DFT results

According to DFT-r2SCAN, tetragonal CrRh₆Ir (P4/mmm) has a density of electronic states at ε_F of 0.95 per eV per atom.
At the DFT-r2SCAN level, tetragonal La₂Sc₂Si₂O (I4/mmm) shows a density of electronic states at ε_F of 0.41 per eV per atom.
According to DFT-r2SCAN, tetragonal TiFePd₂ (P4/mmm) has a density of electronic states at ε_F of 0.49 per eV per atom.
According to DFT-r2SCAN, hexagonal ErCdGa (P-62m) has a density of electronic states at ε_F of 0.12 per eV per atom.
At the r2SCAN+rVV10 level, cubic Er₄Sb₃ (I-43d) shows a density of electronic states at ε_F of 0.88 per eV per atom.
At the DFT-r2SCAN level, tetragonal Th₅Sc₃ (P4/mmm) shows a density of electronic states at ε_F of 1.28 per eV per atom.
According to DFT-r2SCAN, orthorhombic YGaSi (Imma) has a density of electronic states at ε_F of 0.17 per eV per atom.
At the DFT-r2SCAN level, tetragonal Y₄Ni₃Al₁₆ (P4/mmm) shows a density of electronic states at ε_F of 0.23 per eV per atom.
At the DFT-r2SCAN level, tetragonal Ta₁₄W (P4₂/mnm) shows a density of electronic states at ε_F of 0.64 per eV per atom.
At the DFT-r2SCAN level, tetragonal SrPt₂Al₂ (I4/mmm) shows a density of electronic states at ε_F of 0.41 per eV per atom.
At the DFT-r2SCAN level, V4Ru5Si (P4/mmm) shows a density of electronic states at ε_F of 0.87 per eV per atom.
According to DFT-r2SCAN, tetragonal FeNi (I4₁/amd) has a density of electronic states at ε_F of 0.83 per eV per atom.
According to DFT-r2SCAN, orthorhombic CaAg₆Al₆ (Immm) has a density of electronic states at ε_F of 0.23 per eV per atom.
At the DFT-r2SCAN level, BaCo4Ge6 (I-42m) shows a density of electronic states at ε_F of 0.40 per eV per atom.
At the DFT-r2SCAN level, monoclinic Ca₄MgRh (C2/c) shows a density of electronic states at ε_F of 0.64 per eV per atom.
According to DFT-r2SCAN, orthorhombic La₂Pd₃Zn₅ (Ibam) has a density of electronic states at ε_F of 0.48 per eV per atom.
At the DFT-r2SCAN level, PtAuZn (Amm2) shows a density of electronic states at ε_F of 0.18 per eV per atom.
At the DFT-r2SCAN level, orthorhombic Y₂Rh₄IrB₄ (Fmmm) shows a density of electronic states at ε_F of 0.30 per eV per atom.
At the DFT-r2SCAN level, Hf2ZrCu9 (R-3m) shows a density of electronic states at ε_F of 0.70 per eV per atom.
At the DFT-r2SCAN level, tetragonal Zr₅NiSb₉ (P4/n) shows a density of electronic states at ε_F of 0.39 per eV per atom.
At the DFT-r2SCAN level, Ti6TaZn5 (Immm) shows a density of electronic states at ε_F of 0.73 per eV per atom.
At the DFT-r2SCAN level, orthorhombic La₃Mg₄Ni₄ (Immm) shows a density of electronic states at ε_F of 0.56 per eV per atom.
According to DFT-r2SCAN, tetragonal Co₃Ga (I4/mmm) has a density of electronic states at ε_F of 0.57 per eV per atom.
At the DFT-r2SCAN level, Mg14ZnAl (P4/mmm) shows a density of electronic states at ε_F of 0.36 per eV per atom.
According to DFT-r2SCAN, tetragonal Ca₂PtSi₂ (P4/mbm) has a density of electronic states at ε_F of 0.35 per eV per atom.
According to DFT-r2SCAN, monoclinic Sc₄As₂SeS (P2/m) has a density of electronic states at ε_F of 0.40 per eV per atom.
At the DFT-r2SCAN level, orthorhombic Ti₂Cu₄Zn (Immm) shows a density of electronic states at ε_F of 0.56 per eV per atom.
At the DFT-r2SCAN level, orthorhombic Sc₅Re₂C₇ (Cmmm) shows a density of electronic states at ε_F of 0.18 per eV per atom.
According to DFT-r2SCAN, tetragonal Sr₂PdPt₃Sb₄ (P-4m2) has a density of electronic states at ε_F of 0.49 per eV per atom.
At the DFT-r2SCAN level, orthorhombic Sc₆Ni₅Sn (Cmmm) shows a density of electronic states at ε_F of 0.69 per eV per atom.
At the DFT-r2SCAN level, tetragonal CoPt₄Be (P4/mmm) shows a density of electronic states at ε_F of 0.58 per eV per atom.
At the DFT-r2SCAN level, GdAuIn (P-62m) shows a density of electronic states at ε_F of 0.37 per eV per atom.